First-principles data

At the an optimally tuned hybrid (PBE-based) level, Ruddlesden–Popper Ba₃Sn₂O₇ shows a tuned fraction of short-range exact exchange of 23.2 % and a Wannier function spread (tuning orbital) of 1.45 Å².

According to an optimally tuned hybrid (PBE-based), BeCdSi₂As₄ (I-4) has a tuned fraction of short-range exact exchange of 25.9 % and a Wannier function spread (tuning orbital) of 3.18 Å².

According to an optimally tuned hybrid (PBE-based), Hg₃SiS₂F₆ (P-3m1) has a tuned fraction of short-range exact exchange of 28.0 % and a Wannier function spread (tuning orbital) of 2.24 Å².

According to an optimally tuned hybrid (PBE-based), CsLaCdTe3 (Cmcm) has a tuned fraction of short-range exact exchange of 37.2 % and a Wannier function spread (tuning orbital) of 3.34 Å².

At the an optimally tuned hybrid (PBE-based) level, BaAgCuGeS4 (I-4) shows a tuned fraction of short-range exact exchange of 28.4 % and a Wannier function spread (tuning orbital) of 2.35 Å².

At the an optimally tuned hybrid (PBE-based) level, Cd2ZnSe3 (Imm2) shows a tuned fraction of short-range exact exchange of 34.2 % and a Wannier function spread (tuning orbital) of 2.97 Å².